DFT results

compound  space group  theory  σ_abs/V for a small spherical nanoparticle in water at λ = 400–700 nm [μm²/μm³]  σ_abs/V for a small spherical nanoparticle in water at λ = 700–1350 nm [μm²/μm³]
YPtAl₃  #107  r2SCAN  16  5.7
Cu₂Se₃  #43  r2SCAN  15  7.1